Calculated properties

SevenNet-l3i5 (machine-learned potential) gives ZnMgTe$_2$ [R3m, no. 160] a unit cell volume (hexagonal axes, 12 atoms) of 384.8 Å³ and a volume per atom of 32.06 Å³. r2SCAN meta-GGA gives Ni$_2$Al [I4/mmm, no. 139] a unit cell volume (Z = 2) of 67.53 Å³. HSE06 hybrid DFT predicts that NiMo$_3$ [Pm-3n, no. 223] has a unit cell volume of 112.9 Å³ and a number of formula units Z of 2. PET-OMat-S (machine-learned potential) gives NbHfPb$_2$O$_6$ [P4/mmm, no. 123] a unit cell volume of 141.2 Å³, a number of atoms in the cell of 10 and a volume per atom of 14.12 Å³. DFT (PBEsol) predicts that HfN [P63/mmc] has a unit cell volume (8 atoms) of 91.34 Å³. MACE-MPA-0 (machine-learned potential) gives tetragonal AgHgCdSiS4 [I-4] (remark: doubtful: it relaxed to a cell whose proportions differ from the given one's by over 8%) a unit cell volume (Z = 2) of 390.4 Å³ and a volume per atom of 24.40 Å³. r²SCAN+rVV10 predicts that Al$_5$NiRh$_4$ [P4/mmm, no. 123] has a unit cell volume of 128.4 Å³, a number of atoms in the cell of 10 and a volume per atom of 12.84 Å³. r2SCAN meta-GGA predicts that SrCs$_2$Si$_4$ [P2$_1$3, no. 198] has a unit cell volume (28 atoms) of 951.4 Å³. r²SCAN+D3(BJ)-ATM predicts that ZnCdMg$_2$O$_4$ [Cm, no. 8] has a unit cell volume (16 atoms) of 203.9 Å³. r2SCAN meta-GGA predicts that SnHf$_2$O$_6$ [P-31m, no. 162] has a unit cell volume of 109.3 Å³ and a number of formula units Z of 1. DFT (PBEsol) gives CoIr$_4$ [I4/m, no. 87] a unit cell volume (Z = 2) of 133.7 Å³ and a volume per atom of 13.37 Å³. MACE-MPA-0 (machine-learned potential) gives VLi$_2$O$_3$ [Cc, no. 9] a unit cell volume of 217.0 Å³ and a number of formula units Z of 4. r²SCAN+rVV10 predicts that PtLiKTe$_2$ [P2$_1$/m, no. 11] has a unit cell volume (10 atoms) of 284.0 Å³. r²SCAN+rVV10 predicts that orthorhombic CdP$_2$ has a unit cell volume of 276.5 Å³, a number of formula units Z of 4 and a volume per atom of 23.04 Å³. DFT (PBEsol) gives Rb2BiSbO4 [C2] a unit cell volume (Z = 2) of 332.7 Å³ and a volume per atom of 20.79 Å³. DFT-LDA gives CrInF$_4$ [P-43m, no. 215] a unit cell volume (6 atoms) of 114.7 Å³ and a volume per atom of 19.11 Å³.